Computed values

Cl<sub>6</sub>Li<sub>2</sub>Mn in No. 14 by r2SCAN+U -> heat of formation -1.44 eV atom⁻¹